Simulation summary

- Sc7Te (space group Cmcm): r²SCAN conventional cell volume 780.5 Å³, number of atoms in the cell 32
- CaPt2ZnGe (space group P4/nmm, no. 129): PBEsol conventional cell volume (Z = 2) 181.1 Å³
- KY5S8 (space group C2/m, no. 12): HSE06 conventional cell volume 754.6 Å³, number of atoms in the cell 28
- Ag2ZnGeS4 (space group I-42m): optPBE-vdW conventional cell volume (Z = 2) 357.6 Å³
- AlRe3 (space group R-3m, no. 166): MACE-MPA-0 (machine-learned potential) conventional cell volume (hexagonal axes) 174.8 Å³, number of atoms in the cell 12, volume per atom 14.56 Å³
- PdFeGaAl (space group P4mm, no. 99): PBE conventional cell volume (Z = 1) 53.03 Å³
- TiV5W2 (space group I4/mmm, no. 139): r2SCAN+SOC conventional cell volume 228.4 Å³, number of formula units Z 2
- Bi(C2O4)(OH) (space group Pnma, no. 62): HSE06 conventional cell volume 438.1 Å³, number of atoms in the cell 36
- Rh3Zn2Sb (space group P-3m1, no. 164): PET-OMat-S (machine-learned potential) conventional cell volume (6 atoms) 89.88 Å³
- CsRbSe (space group P4/nmm, no. 129): PBEsol conventional cell volume 267.5 Å³, number of formula units Z 2
- K2Se2O7 (space group C2, no. 5): r²SCAN conventional cell volume 412.9 Å³, number of atoms in the cell 22, volume per atom 18.77 Å³
- MgZnTeSe (space group R3m, no. 160): r2SCAN+rVV10 conventional cell volume (hexagonal axes) 327.6 Å³, number of formula units Z 3